DFT results

crystal & space group & system & functional & remark & result \\
\hline
Li₃DySe₃ & R3̄ & - & r2SCAN shifted to the HSE06 gap & 4f levels left out & direct absorption onset at α = 1 μm⁻¹ 3.81 eV; computed energy difference ΔE (absorption onset minus band gap) 0.40 eV; direct absorption onset at α = 10 μm⁻¹ 4.10 eV; optical absorption coefficient for vertical transitions at a wavelength of 589 nm 0.00 per μm; ideal solar cell efficiency η (thickness L = 0.5 μm, direct absorption) 0.2 % \\
Pd(111) on LaAlO3(11−20) (rhombohedral perovskite structure) & - & - & r2SCAN+rVV10 & - & interfacial distance 1.90 Å \\
TaNi₅ & Cmmm & - & DFT-r2SCAN & - & single-crystal elastic constant C44 128 GPa; single-crystal elastic constant C55 132 GPa; single-crystal elastic constant C66 131 GPa \\
Ta₅Mo & P4/mmm & - & MS-PBEl & - & DOS within ~0.2 eV of EF 1.090 states/eV per atom \\
RbSbO₂ & C2/c & (110) surface plane, terminated by Rb over O, from the bulk band edges & DFT-HSE06 & - & E_vac − E_VBM 3.75 eV \\
Rh₂IrPt₆ & P1̄ & - & DFT-r2SCAN & - & Rh 4d partial density of states at the Fermi level per eV per Rh atom 1.78; Ir 5d partial density of states at the Fermi level per eV per Ir atom 1.97; Pt 5d partial density of states at the Fermi level per eV per Pt atom 1.06 \\
Au3AlRh2S6 & C2/m & - & PET-OMAD-S (machine-learned potential) & - & speed of sound (shear waves, polycrystal) 2.044 km s⁻¹; Debye temperature ΘD from the average sound velocity 258.7 K \\
C₈H₃₂N₄O₁₆P₄ & P1̄ & - & r2SCAN+rVV10 & - & average electron effective mass 0.81 m_e \\